First-principles data

Ti$_3$Ni$_3$PtSb$_4$ in Cm, #8 by r2SCAN → average first-shell bond length around the Sb site 2.757 Å
C$_{10}$H$_4$Sb$_2$S$_2$ in P2$_1$/c, #14 by r2SCAN+D3(BJ) → average first-shell bond length around the Sb site 1.917 Å